DFT results

A neutral Te-on-Se antisite defect (site 2 of 5) in a sheet of Ga1 In5 Se5 Te1 (36-atom supercell, referenced to the pure elements) was studied in BEEF-vdW (remark: doubtful: it includes the strain energy of another functional's geometry), where its defect formation energy equals 0.4 eV.